Computed values

Compound, Space group, Functional, Remark, Result, measured
Li2BaMg(PO4)2, P-3, r²SCAN, -, formation energy relative to the convex hull 0.0 meV atom⁻¹; atomisation energy per atom 5.45 eV/atom; D_calc 3.90 g/cm3, -
Ca2PuO5, "C2/c, No. 15", r²SCAN, -, formation energy relative to the convex hull 21 meV atom⁻¹; atomisation energy per atom 5.77 eV/atom; D_calc 5.60 g/cm3; DFT+SOC formation energy -3.136 eV/atom, -
C12H7Cl3, Cc, r2SCAN+rVV10, -, formation energy relative to the convex hull 190 meV atom⁻¹; atomisation energy per atom 5.17 eV/atom; D_calc 1.68 g/cm3, -
Bi2Te2S, "P21/m, No. 11", r2SCAN+rVV10, -, formation energy relative to the convex hull 95 meV atom⁻¹; atomisation energy per atom 2.88 eV/atom; D_calc 7.23 g/cm3; DFT+SOC formation energy -0.151 eV/atom, "Bi2Te2S (tetradymite, R-3m): density 7550 kg/m³"
Ba4Bi2S, I4/mmm, r2SCAN+rVV10, -, formation energy relative to the convex hull 96 meV atom⁻¹; atomisation energy per atom 3.88 eV/atom; D_calc 5.36 g/cm3; DFT+SOC formation energy -1.432 eV/atom, -
cerium carbonate fluoride, "P-62c, No. 190", r2SCAN+U, -, formation energy relative to the convex hull 0.0 meV atom⁻¹; D_calc 5.09 g/cm3, density 5.02 g/cm³ (bastnäsite)
RbAuTe4, C2/c, r2SCAN+rVV10, -, formation energy relative to the convex hull 43 meV atom⁻¹; atomisation energy per atom 2.81 eV/atom; D_calc 5.94 g/cm3; DFT+SOC formation energy -0.367 eV/atom, -
Li4SmTb3Se8, "R-3m, No. 166", r²SCAN, -, formation energy relative to the convex hull 1 meV atom⁻¹; D_calc 5.67 g/cm3, -
Fr3PaTe4, "Cmmm, No. 65", r2SCAN+rVV10, -, formation energy relative to the convex hull 26 meV atom⁻¹; D_calc 6.05 g/cm3; DFT+SOC formation energy -1.148 eV/atom, -
C4H8Br4Si, "P-421c, No. 114", r2SCAN+rVV10, -, formation energy relative to the convex hull 270 meV atom⁻¹; atomisation energy per atom 3.69 eV/atom; D_calc 2.69 g/cm3, -
NaZnPuO5, "C2/c, No. 15", r²SCAN, -, formation energy relative to the convex hull 96 meV atom⁻¹; atomisation energy per atom 4.60 eV/atom; D_calc 6.02 g/cm3; DFT+SOC formation energy -2.178 eV/atom, -
Cs2Li3GaS4, "Ibam, No. 72", r²SCAN, -, formation energy relative to the convex hull 0.0 meV atom⁻¹; atomisation energy per atom 3.53 eV/atom; D_calc 3.38 g/cm3, -
Rb2Y2PaTe6, "C2/m, No. 12", r2SCAN+rVV10, -, formation energy relative to the convex hull 8 meV atom⁻¹; atomisation energy per atom 4.41 eV/atom; D_calc 5.09 g/cm3; DFT+SOC formation energy -1.478 eV/atom, -
LiAcCd2O4, "Cmcm, No. 63", r²SCAN, -, formation energy relative to the convex hull 33 meV atom⁻¹; atomisation energy per atom 4.42 eV/atom; D_calc 8.07 g/cm3; DFT+SOC formation energy -2.090 eV/atom, -
LiLaCe2N4, "Cmcm, No. 63", r²SCAN, -, formation energy relative to the convex hull 0.0 meV atom⁻¹; atomisation energy per atom 5.54 eV/atom; D_calc 6.72 g/cm3, -
Tl2PbI2Cl2, "I4/mmm, No. 139", r2SCAN+rVV10, -, formation energy relative to the convex hull 81 meV atom⁻¹; atomisation energy per atom 2.87 eV/atom; D_calc 5.85 g/cm3; DFT+SOC formation energy -0.869 eV/atom, -
NaAgAs2O6, "C2/c, No. 15", r²SCAN, -, formation energy relative to the convex hull 18 meV atom⁻¹; atomisation energy per atom 3.97 eV/atom; D_calc 4.57 g/cm3, -
CsLiNd2Se4, "Cmcm, No. 63", r2SCAN+rVV10, 4f levels left out, formation energy relative to the convex hull 0.0 meV atom⁻¹; D_calc 5.23 g/cm3, -
CaLaON, P4/mmm, r²SCAN, -, formation energy relative to the convex hull 71 meV atom⁻¹; atomisation energy per atom 5.72 eV/atom; D_calc 5.22 g/cm3, -
elpasolite Rb2NaCrF6, -, r2SCAN+U, -, formation energy relative to the convex hull 0.0 meV atom⁻¹; D_calc 4.04 g/cm3, -
NaAsS2, P21/c, r²SCAN, -, formation energy relative to the convex hull 0.0 meV atom⁻¹; atomisation energy per atom 3.18 eV/atom; D_calc 2.84 g/cm3, "density 2.86 g/cm³ (monoclinic, directly measured density)"
K3NaFeCl6, C2/m, r2SCAN+U+rVV10, -, formation energy relative to the convex hull 70 meV atom⁻¹; D_calc 2.20 g/cm3, "K3NaFeCl6 (rinneite, R-3c): density 2.3 g/cm³"
SrAg2O2, "I41/amd, No. 141", r²SCAN, -, formation energy relative to the convex hull 49 meV atom⁻¹; atomisation energy per atom 3.92 eV/atom; D_calc 6.68 g/cm3, -
CsNaMg2Bi2, "P4mm, No. 99", r2SCAN+rVV10, -, formation energy relative to the convex hull 30 meV atom⁻¹; atomisation energy per atom 2.32 eV/atom; D_calc 4.85 g/cm3; DFT+SOC formation energy -0.531 eV/atom, -
RbPt2O3, "R-3m, No. 166", r²SCAN, -, formation energy relative to the convex hull 30 meV atom⁻¹; atomisation energy per atom 4.28 eV/atom; D_calc 8.30 g/cm3; DFT+SOC formation energy -0.848 eV/atom, -
RbLiPuBr5, "C2/c, No. 15", r2SCAN+U, -, formation energy relative to the convex hull 30 meV atom⁻¹; D_calc 4.12 g/cm3, -
CsNpTaO6, "Imma, No. 74", r2SCAN+U, -, formation energy relative to the convex hull 0.0 meV atom⁻¹; D_calc 6.93 g/cm3, -
SnSbSe, R-3m, r2SCAN+rVV10, -, formation energy relative to the convex hull 57 meV atom⁻¹; atomisation energy per atom 3.25 eV/atom; D_calc 5.93 g/cm3; DFT+SOC formation energy -0.257 eV/atom, -
RuO(PO4), "C2/c, No. 15", r²SCAN, -, formation energy relative to the convex hull 7 meV atom⁻¹; atomisation energy per atom 5.07 eV/atom; D_calc 4.32 g/cm3, -
CsHg3Cl7, "C2/m, No. 12", r2SCAN+rVV10, -, formation energy relative to the convex hull 22 meV atom⁻¹; atomisation energy per atom 2.24 eV/atom; D_calc 5.36 g/cm3; DFT+SOC formation energy -1.123 eV/atom, -
NaAgMgBr4, "Imma, No. 74", r2SCAN+rVV10, -, formation energy relative to the convex hull 43 meV atom⁻¹; atomisation energy per atom 3.05 eV/atom; D_calc 4.11 g/cm3, -
K2TlPuBr6, "P21/c, No. 14", r2SCAN+U, -, formation energy relative to the convex hull 22 meV atom⁻¹; D_calc 4.48 g/cm3, -